Calculated properties

Cs2LiCeF6 in Fm-3m | r²SCAN+U (remark: the magnetic order is undecided) | magnetic moment 1.0 μB/formula unit
FeRuP8 in C2 | r²SCAN | total magnetic moment per formula unit 0.00 μB
Hg3Au2S4 in I-42m | r²SCAN+rVV10 | total magnetic moment 0.00 μB per formula unit
Na2PdPtH6 in Fm-3m | HSE06 | total magnetic moment per formula unit 0.1 μB
NaPdBr3 in R-3 | r²SCAN+rVV10 | total spin moment 0.00 μB per formula unit
PbBi4Te7 in P-3m1 | rev-vdW-DF2 | net moment 0.00 μB/formula unit
Cs5CoCl6F2 in P4/mmm | r²SCAN | net magnetic moment 0.00 μB per formula unit
ErCu4Be in R3m | r²SCAN (remark: 4f moments left out) | magnetic moment 0.00 μB per formula unit
YNb2Co9 in R-3m | r²SCAN | net moment per formula unit 14.33 μB
Ba3SrCa2Mo2O12 in P-4m2 | r²SCAN | total magnetic moment 0.00 μB per formula unit
Ga(SO4)F in Cm | r²SCAN+rVV10 | magnetic moment per formula unit 0.00 μB
BaMn2O4 in P2_1/c | r²SCAN+U | net moment per formula unit 0.00 μB
Cr9CoIr2 in Immm | rMS-RPBEl (remark: another spin order may be lower) | total magnetic moment 1.99 μB per formula unit
niobium pentabromide in C2/m | r²SCAN+D4 | net moment per formula unit 0.00 μB
Sr4Zn3Al3Si17 in R3c | r²SCAN | total magnetic moment per formula unit 0.00 μB
TlS2VO8 in P-1 | r²SCAN (remark: another spin order may be lower) | net magnetic moment 2.00 μB per formula unit